formula  space group  system  measured  method  remark  result
Mg₂C  Fm-3m  -  bulk modulus = 87 GPa (cubic)  r²SCAN  -  bulk modulus 100 GPa
wollastonite-1A (CaSiO₃)  -  neutral O-site vacancy (V_O)  -  r²SCAN  -  change of the net moment by a vacancy 0.00 μB
Ag₅PS₄Cl₂  Amm2  -  -  r²SCAN  -  elastic constant (C11) 73.8 GPa; elastic constant (C12) 40.5 GPa; elastic constant (C13) 40.9 GPa; elastic constant (C22) 84.5 GPa; elastic constant (C23) 43.9 GPa; elastic constant (C33) 51.8 GPa
chalcopyrite CuGaS2  I-42d  electrons  -  PBEsol on HSE06 bands  -  drift mobility at 300 K 890 cm²/(V s); weighted mobility at 300 K 78 cm²/(V s); diffusion coefficient at 300 K 23 cm²/s; momentum relaxation time at 300 K 110 fs; acoustic branches share of resistance to nearest 5 percent 0.00; conductivity mass at 300 K 0.21 m_e
InAlAsSb  Pmm2  +1.2% axial strain in the [010] direction  -  r²SCAN  -  energy relative to the unstrained cell 1.042 meV/atom; uniaxial stress, positive in tension 0.964 GPa
Ca₂NiMnO₆  P312  T/K = 600  -  r2SCAN+U  -  median free path (heat carriers) 20 nm; median speed (heat carriers) 4.6 km/s; median lifetime (heat carriers) 3.3 ps
GeO₂  I4₁/amd  -  -  G0W0@r2SCAN (with r2SCAN's spin-orbit coupling added)  -  calculated least direct gap by G0W0 with spin-orbit coupling 5.90 eV; calculated excess of the least direct gap over the band gap by G0W0 with spin-orbit coupling 0.71 eV
ZrSe2Cl12  Fdd2  -  -  r2SCAN+rVV10 shifted to the HSE06 gap  -  onset of direct absorption at 1 per μm 4.12 eV; calculated onset above band gap 0.04 eV; onset of direct absorption at 10 per μm 4.18 eV; direct absorption at 589 nm 0.00 per μm; efficiency of an ideal solar cell 0.5 μm thick by direct absorption 0.0 %
Ag₃(PF₆)Br₂  C2/m  -  -  r2SCAN shifted to the HSE06 gap  -  onset of direct absorption at 1 per μm 4.34 eV; calculated onset above band gap 1.14 eV; onset of direct absorption at 10 per μm 5.12 eV; direct absorption at 589 nm 0.00 per μm; efficiency of an ideal solar cell 0.5 μm thick by direct absorption 0.5 %
YIn₂AlSe₆  C2/c  -  -  r2SCAN + SOC  -  valence spin splitting 0.00 meV; valence spin splitting coefficient α 0.00 eV Å; conduction spin splitting 0.00 meV; conduction spin splitting coefficient α 0.00 eV Å
TiMoZn₄  F-43m  -  -  r²SCAN  -  interband ε2 (0.5 eV) 67; interband ε2 (0.75 eV) 44; interband ε2 (1 eV) 44; interband ε2 (1.25 eV) 28; interband ε2 (1.5 eV) 26; interband ε2 (2 eV) 25
BaAg2TiSe3S  P1  -  -  HSE06 + SOC  -  undoped conductivity over relaxation time (900 K) 0.0022 ×10¹⁸ per Ω m s
Ag₅ScF₈  C2  mobile electrons  -  HSE06 + SOC  -  Seebeck coefficient at 300 K (doping 1e+18 per cm³) -413 μV/K; Seebeck coefficient at 300 K (doping 1e+19 per cm³) -222 μV/K; Seebeck coefficient at 300 K (doping 1e+20 per cm³) -73 μV/K
ordered In₀.₅Ga₀.₅P  P-4m2  Si replacing Ga (Si_Ga) (site 3 of 3), 1-in-8 replacement  -  GGA-PBEsol  doubtful  net spin moment of the cell 0.082 μB; largest spin moment on one atom 0.010 μB
AgCu₂Sc₃Se₆  C2/m  -  -  HSE  -  calculated band gap 1.70 eV
RhNpO₄  I4₁md  -  -  r2SCAN+U  -  field gradient Vzz (Rh) 4.15 ×10²¹ V/m²; field gradient's asymmetry (Rh) 0.56